DFT results

According to r2SCAN meta-GGA, CsTaF₆ (cesium tantalum fluoride) (Cmmm) (remark: without LO-TO splitting) has a top zone-centre optical mode of 691 1/cm. At the MACE-MPA-0+D3(BJ) (machine-learned potential) level, rhombohedral NaN₃ (remark: without LO-TO splitting) shows a top zone-centre optical mode of 2214 1/cm. According to r2SCAN meta-GGA, LaMg2Ge2 (P-3m1) (remark: without LO-TO splitting) has a top zone-centre optical mode of 243 1/cm. At the r²SCAN+rVV10 level, CsTlBi2S4 (P2/m) (remark: without LO-TO splitting) shows a top zone-centre optical mode of 266 1/cm. At the DFT (PBEsol) level, GaBAsSb (R3m) (+2.4% (0001) biaxial strain, out-of-plane dimension fixed) (remark: without LO-TO splitting) shows a top zone-centre optical mode of 594 1/cm. At the SevenNet-l3i5 (machine-learned potential) level, GdPtHgCd (F-43m) (remark: without LO-TO splitting) shows a top zone-centre optical mode of 106 1/cm. At the DFT (PBEsol) level, cubic SrF₂ (biaxially strained by -2.4% in the (001) plane) (remark: without LO-TO splitting) shows a top zone-centre optical mode of 308 1/cm. Experimentally, unstrained SrF2 (fluorite, Fm-3m) has a highest zone-centre phonon of 383 cm⁻¹ (300 K). According to DFT (PBEsol), YScInN₃ (yttrium scandium indium nitride) (P3m1) (remark: without LO-TO splitting) has a top zone-centre optical mode of 587 1/cm.